DFT results

Task: estimate the r²SCAN result for CaMnPd6 (P4/mmm).
Answer: energy above the convex hull 40 meV/atom, E_coh 4.17 eV per atom, DOS(E_F) 0.77 per eV per atom, bare Sommerfeld coefficient 14.56 mJ/(mol K²) and density ρ 9.51 g/cm3

Task: estimate the r²SCAN result for BaPdCu (P-6m2).
Answer: energy above the convex hull 65 meV/atom, E_coh 3.67 eV per atom, DOS(E_F) 0.36 per eV per atom, bare Sommerfeld coefficient 2.55 mJ/(mol K²) and density ρ 6.79 g/cm3

Q: What does r²SCAN give for Sr5In3 (No. 193)?
A: The energy above the convex hull is 45 meV/atom, the E_coh is 2.44 eV per atom, the DOS(E_F) is 0.57 per eV per atom, the bare Sommerfeld coefficient is 10.64 mJ/(mol K²) and the density ρ is 4.10 g/cm3.

Q: What does r²SCAN give for Ba2SrAl2Si2 (No. 71)?
A: The energy above the convex hull is 1 meV/atom, the E_coh is 3.67 eV per atom, the DOS(E_F) is 0.31 per eV per atom, the bare Sommerfeld coefficient is 5.18 mJ/(mol K²) and the density ρ is 3.70 g/cm3.

Q: What does r²SCAN give for LaMg2Ag2Sn2 (No. 166)?
A: The energy above the convex hull is 14 meV/atom, the E_coh is 3.24 eV per atom, the DOS(E_F) is 0.29 per eV per atom, the bare Sommerfeld coefficient is 4.76 mJ/(mol K²), the density ρ is 6.54 g/cm3 and the formation enthalpy with spin-orbit coupling is -0.441 eV per atom.

Q: What does r²SCAN give for Pd2BiSb (No. 187)?
A: The energy above the convex hull is 12 meV/atom, the E_coh is 3.61 eV per atom, the DOS(E_F) is 0.44 per eV per atom, the bare Sommerfeld coefficient is 4.12 mJ/(mol K²), the density ρ is 10.42 g/cm3 and the formation enthalpy with spin-orbit coupling is -0.324 eV per atom.

Q: What does r²SCAN give for Mg2AgZn (No. 47)?
A: The energy above the convex hull is 31 meV/atom, the E_coh is 2.08 eV per atom, the DOS(E_F) is 0.27 per eV per atom, the bare Sommerfeld coefficient is 2.60 mJ/(mol K²) and the density ρ is 5.21 g/cm3.

Task: estimate the r²SCAN result for LaRuZn2 (No. 62).
Answer: energy above the convex hull 0.0 meV/atom, E_coh 3.66 eV per atom, DOS(E_F) 0.63 per eV per atom, bare Sommerfeld coefficient 5.92 mJ/(mol K²) and density ρ 7.87 g/cm3

Task: estimate the r²SCAN result for Ag4Au7Ge (P-1).
Answer: energy above the convex hull 68 meV/atom, E_coh 3.27 eV per atom, DOS(E_F) 0.29 per eV per atom, bare Sommerfeld coefficient 8.2 mJ/(mol K²), density ρ 14.42 g/cm3 and formation enthalpy with spin-orbit coupling 0.007 eV per atom

Task: estimate the r2SCAN+U result for Ba4NdMn3O12 (No. 166).
Answer: energy above the convex hull 39 meV/atom, DOS(E_F) 0.59 per eV per atom, bare Sommerfeld coefficient 28.0 mJ/(mol K²), density ρ 6.06 g/cm3 and net magnetic moment excluding 4f moments 8.31 μB per formula unit

Task: estimate the r2SCAN+rVV10 result for Sn2SbSe (No. 123).
Answer: energy above the convex hull 46 meV/atom, E_coh 3.31 eV per atom, DOS(E_F) 0.40 per eV per atom, bare Sommerfeld coefficient 3.76 mJ/(mol K²), density ρ 6.61 g/cm3 and formation enthalpy with spin-orbit coupling -0.194 eV per atom

Task: estimate the r²SCAN result for Mg4InSn5 (P4/mmm).
Answer: energy above the convex hull 119 meV/atom, E_coh 2.59 eV per atom, DOS(E_F) 0.44 per eV per atom, bare Sommerfeld coefficient 10.4 mJ/(mol K²), density ρ 5.50 g/cm3 and formation enthalpy with spin-orbit coupling -0.034 eV per atom

Task: estimate the r²SCAN result for TiNi14Zn (No. 123).
Answer: energy above the convex hull 38 meV/atom, E_coh 4.57 eV per atom, DOS(E_F) 1.07 per eV per atom, bare Sommerfeld coefficient 40.3 mJ/(mol K²) and density ρ 8.91 g/cm3

Task: estimate the r²SCAN result for Zr5InPb3 (No. 193).
Answer: energy above the convex hull 0.0 meV/atom, E_coh 4.78 eV per atom, DOS(E_F) 0.58 per eV per atom, bare Sommerfeld coefficient 12.33 mJ/(mol K²), density ρ 9.59 g/cm3 and formation enthalpy with spin-orbit coupling -0.421 eV per atom

Task: estimate the r²SCAN result for Mo3CrB4 (No. 38).
Answer: energy above the convex hull 27 meV/atom, E_coh 6.12 eV per atom, DOS(E_F) 0.47 per eV per atom, bare Sommerfeld coefficient 8.88 mJ/(mol K²) and density ρ 7.99 g/cm3

Task: estimate the r²SCAN result for Y6CuAg5 (Immm).
Answer: energy above the convex hull 8 meV/atom, E_coh 3.88 eV per atom, DOS(E_F) 0.56 per eV per atom, bare Sommerfeld coefficient 15.8 mJ/(mol K²) and density ρ 6.74 g/cm3

Q: What does r²SCAN give for MoCuP2 (No. 194)?
A: The energy above the convex hull is 91 meV/atom, the E_coh is 4.42 eV per atom, the DOS(E_F) is 0.33 per eV per atom, the bare Sommerfeld coefficient is 3.08 mJ/(mol K²) and the density ρ is 6.37 g/cm3.

Task: estimate the r²SCAN result for CuSnSbS4 (No. 74).
Answer: energy above the convex hull 64 meV/atom, E_coh 3.41 eV per atom, DOS(E_F) 0.19 per eV per atom, bare Sommerfeld coefficient 3.22 mJ/(mol K²), density ρ 4.70 g/cm3 and formation enthalpy with spin-orbit coupling -0.332 eV per atom

Q: What does r²SCAN give for CaAgO2 (No. 67)?
A: The energy above the convex hull is 6 meV/atom, the E_coh is 4.39 eV per atom, the DOS(E_F) is 0.18 per eV per atom, the bare Sommerfeld coefficient is 1.72 mJ/(mol K²) and the density ρ is 5.63 g/cm3.

Task: estimate the r²SCAN result for YCuAl3 (No. 107).
Answer: energy above the convex hull 0.0 meV/atom, E_coh 4.25 eV per atom, DOS(E_F) 0.25 per eV per atom, bare Sommerfeld coefficient 2.90 mJ/(mol K²) and density ρ 4.29 g/cm3

Q: What does r2SCAN+U give for CaLaMn2O6 (No. 11)?
A: The energy above the convex hull is 0.0 meV/atom, the DOS(E_F) is 0.13 per eV per atom, the bare Sommerfeld coefficient is 3.1 mJ/(mol K²) and the density ρ is 5.67 g/cm3.
In experiments on La0.5Ca0.5MnO3 (alloy, orthorhombic perovskite, Pnma), the density is 5.69 g/cm³ (powder XRD Rietveld).

Task: estimate the r²SCAN result for Sr2Pd6ZnSi (No. 12).
Answer: energy above the convex hull 95 meV/atom, E_coh 4.05 eV per atom, DOS(E_F) 0.32 per eV per atom, bare Sommerfeld coefficient 7.6 mJ/(mol K²) and density ρ 7.43 g/cm3

Task: estimate the r²SCAN result for HfTa5 (No. 65).
Answer: energy above the convex hull 79 meV/atom, E_coh 7.62 eV per atom, DOS(E_F) 1.28 per eV per atom, bare Sommerfeld coefficient 18.12 mJ/(mol K²), density ρ 16.05 g/cm3 and formation enthalpy with spin-orbit coupling 0.070 eV per atom

Task: estimate the r²SCAN result for LaCoAl (No. 14).
Answer: energy above the convex hull 64 meV/atom, E_coh 4.39 eV per atom, DOS(E_F) 0.59 per eV per atom, bare Sommerfeld coefficient 4.20 mJ/(mol K²) and density ρ 5.91 g/cm3